Simulation summary

| formula | symmetry | method | remark | result |
|---|---|---|---|---|
| Fe₂LaGe₂ | I4/mmm | DFT (LDA) | - | volume of the unit cell (Z = 2) 162.7 Å³ |
| M-type LuTaO4 | C2/c | DFT-r2SCAN | - | unit cell volume 283.9 Å³; number of formula units Z 4; volume per atom 11.83 Å³ |
| yttrium orthoferrite | P4mm | DFT-r2SCAN | not the ground state | unit-cell volume 64.38 Å³; number of atoms in the cell 5 |
| zinc-blende CdSe | F-43m | rev-vdW-DF2 | - | unit cell volume (Z = 4) 236.9 Å³ |
| NiAs-type titanium monoselenide | - | DFT-r2SCAN | - | unit cell volume 68.62 Å³; number of formula units Z 2; volume per atom 17.16 Å³ |
| HgLiI₃ | C2/m | PET-OMat-S+D3(BJ) (machine-learned potential) | - | unit cell volume (Z = 4) 710.1 Å³ |
| CdZn₃O₄ | Pm3̄m | DFT-PBEsol | - | cell volume 85.99 Å³; number of formula units Z 1; volume per atom 10.75 Å³ |
| Cs2ZnGe4S10 | I-4 | DFT-HSE06 | - | cell volume V (34 atoms) 1055 Å³; volume per atom 31.04 Å³ |
| C₄Cl₃CoO₄Si | R3 | DFT (LDA) | - | cell volume (hexagonal axes) 668.0 Å³; number of formula units Z 3; volume per atom 17.13 Å³ |
| Cd4SSe2Te | R3m | DFT-PBEsol | - | volume of the unit cell (hexagonal axes) 687.4 Å³; number of formula units Z 3 |
| U₂CaO₆ | P3̄m1 | DFT-r2SCAN | - | cell volume 118.2 Å³; number of formula units Z 1 |
| Al₂Mg₃Se₆ | R3 | r2SCAN+rVV10 | - | unit-cell volume (hexagonal axes) 859.6 Å³; number of formula units Z 3; volume per atom 26.05 Å³ |